## ZnSb2O4 (I222)
r2SCAN+rVV10 results
total magnetic moment: 0.00 μB/formula unit

## orthorhombic La2MnN4 (No. 62)
r²SCAN results
total magnetic moment: 1.00 μB/formula unit

## cubic anhydrous cadmium sulfate (No. 216)
r²SCAN results
total magnetic moment: 0.00 μB/formula unit

## CsCl-type RuGa
HSE06 results
total magnetic moment: 0.00 μB/formula unit

## orthorhombic Nd2SiP (No. 63)
r2SCAN+rVV10 results
remark: 4f moments left out
total magnetic moment: 0.00 μB/formula unit

## cubic Ca9Sn7Se16 (No. 223)
r2SCAN+rVV10 results
total magnetic moment: 0.00 μB/formula unit

## Ca2TaVO6 (P21/c)
r2SCAN+U results
total magnetic moment: 0.00 μB/formula unit

## hexagonal ScBeC (No. 194)
PBE results
total magnetic moment: 0.00 μB/formula unit

## tetragonal tripotassium orthovanadate (No. 121)
r²SCAN results
total magnetic moment: 0.00 μB/formula unit

## monoclinic Y7Bi4 (No. 12)
r2SCAN+rVV10 results
remark: the magnetic order is undecided
total magnetic moment: 4.35 μB/formula unit

## orthorhombic trisilver arsenide (No. 44)
r2SCAN+rVV10 results
total magnetic moment: 0.00 μB/formula unit

## orthorhombic BaRuO2N (No. 63)
r2SCAN+rVV10 results
total magnetic moment: 0.24 μB/formula unit

## FeWS2Se2 (C2/m)
PBEsol+SOC results
remark: another spin order may be lower
total magnetic moment: 2.42 μB/formula unit

## orthorhombic Ba2VSe3F2 (No. 62)
r²SCAN results
total magnetic moment: 1.00 μB/formula unit

## rhombohedral strontium nitride bromide (No. 166)
r2SCAN+rVV10 results
total magnetic moment: 0.00 μB/formula unit

## tetragonal sodium tetrahydridogallate (No. 88)
r²SCAN results
total magnetic moment: 0.00 μB/formula unit